orthorhombic intermetallic Sc6Cu5 in Immm, no. 71 was studied in r2SCAN, where its absorption cross section per particle volume (C_abs/V) for a small sphere immersed in water, 400 to 700 nm equals 26 μm²/μm³ and its absorption cross section per particle volume (C_abs/V) for a small sphere immersed in water, 700 to 1350 nm equals 7.8 μm²/μm³.

Mg4Ag3Al in P4/mmm was studied in r2SCAN, where its ħω_p (intraband, unscreened) equals 7.28 eV, its lowest principal unscreened plasma frequency equals 7.11 eV, its first (lowest) plasmon energy equals 9.46 eV, its −ε_1/ε_2 at 633 nm equals 1.5, its solar energy absorption of an opaque layer equals 18 % and its T_lum (film thickness 10 nm) equals 20 %.

Within HSE06, the Zr_Sc defect in amorphous scandium-oxygen (40 at.% Sc and 60 at.% O) (mean value for the sites sampled) (remark: this method failed its lab check; a learned potential made the glass) is found to have a (+/0) defect level above the top of the valence band of 4.76 eV, a (+/0) defect level below the bottom of the conduction band of 0.72 eV, a (0/-) defect level above the top of the valence band of 5.05 eV and a (0/-) defect level below the bottom of the conduction band of 0.43 eV.

CoTaNbO6 in P42nm was studied in r2SCAN+U, where its hole effective mass in the ab plane equals 4.3 m_0 and its hole effective mass along c equals 11 m_0.

Within HSE06+BSE, face-centered cubic argon is found to have an electron–hole binding energy of the lowest direct excitonic state of 2.502 eV, an E_X (lowest bright state) of 7.684 eV and a refractive index at λ = 589 nm from the Bethe–Salpeter equation of 1.391. Measurements on it find an exciton binding energy of 2.1 eV (solid, single crystal, n=1 Frenkel exciton) and a refractive index of 1.29 (solid, at 488 nm, 60 K).

Within r2SCAN, trigonal intermetallic Ni2IrZn3 in P-3m1, no. 164 is found to have an average volume of nickel atoms by Bader partitioning of 11.9 Å3, an average volume of iridium atoms by Bader partitioning of 18.4 Å3 and an average volume of zinc atoms by Bader partitioning of 10.6 Å3.

orthorhombic AgSnAsS4 in Imma, no. 74 was studied in r2SCAN, where its conduction-band effective mass equals 0.35 m_0.

Holes in tetragonal Ba3In2O5Se in P4/mmm, no. 123 was studied in r2SCAN+SOC (remark: The undoped crystal's own electrons and holes change the coefficient by 10 μV/K or more up to 10¹⁹ per cm³ at 900 K, and the second set's often at heavier doping and lower temperature too. Those values hang on the gap, and on giving electrons and holes the same relaxation time. r2SCAN usually makes a gap too narrow. HSE06 gives these bands a gap of 1.31 eV), where its max. power factor/τ (Seebeck magnitude ≥ 100 μV/K, T = 300 K) equals 4.4 ×10¹⁰ W/(m K² s).